DFT results

At the r2SCAN level, Ba₂SrRuO₆ (#225) shows a mean Bader basin volume (Ba) of 24.2 Å³, a mean Bader basin volume (Sr) of 14.6 Å³, a mean Bader basin volume (Ru) of 9.0 Å³ and a mean Bader basin volume (O) of 14.0 Å³.
According to r2SCAN, LaCr2Si2C (P4/mmm) has a mean Bader basin volume (La) of 19.7 Å³, a mean Bader basin volume (Cr) of 10.5 Å³, a mean Bader basin volume (Si) of 18.9 Å³ and a mean Bader basin volume (C) of 11.5 Å³.